First-principles data

According to LDA, AuRb<sub>2</sub>As [No. 63] has a cell volume V (16 atoms) of 474.1 Å³ and a volume per atom of 29.63 Å³.
According to HSE06, AlGaAsSb [No. 26] has a cell volume V (8 atoms) of 207.4 Å³.
At the LDA+U level, CdI2-type nickel dioxide shows a cell volume V (3 atoms) of 26.99 Å³.
At the r²SCAN+rVV10 level, PuK<sub>2</sub>SbS<sub>4</sub> [No. 10] shows a cell volume V (8 atoms) of 210.2 Å³.